First-principles data

Ta6Zn7 [No. 166]
functional: DFT (r2SCAN)
F_vib(50 K): 29 meV atom⁻¹
F_vib(100 K): 26 meV atom⁻¹
F_vib(200 K): 7 meV atom⁻¹
F_vib(298 K): -23 meV atom⁻¹
F_vib(600 K): -157 meV atom⁻¹
F_vib(1000 K): -396 meV atom⁻¹